compound	space group	theory	result
SnGeO4	P2	rigid-ion Morse (force field)	unit cell volume 332.3 Å³; number of formula units Z 3
NdLuO3	Pnma	DFT (PBE)	volume of the conventional unit cell 291.2 Å³; number of formula units Z 4
AgInC4N4	P-43m, No. 215	r2SCAN+D3(BJ)-ATM	volume of the conventional unit cell 260.1 Å³; number of formula units Z 1
PbZrSe3	P4mm, No. 99	MACE-MPA-0 (machine-learned potential)	volume of the unit cell (5 atoms) 159.0 Å³
MgGeSi2As4	I-4, No. 82	DFT-LDA	unit-cell volume (Z = 2) 361.0 Å³
Au	Fm-3m	EAM (force field)	unit cell volume (4 atoms) 67.92 Å³
BaSnF6	R-3m, No. 166	DFT (PBEsol)	unit cell volume (hexagonal axes, 24 atoms) 360.6 Å³
In5AlP4As2	P3m1	r2SCAN50	volume of the conventional unit cell 298.9 Å³; number of formula units Z 1